Simulation summary

Within HSE06 hybrid DFT, Mg5HgO6 (C2/m, no. 12) is found to have a conventional cell volume (Z = 2) of 245.4 Å³.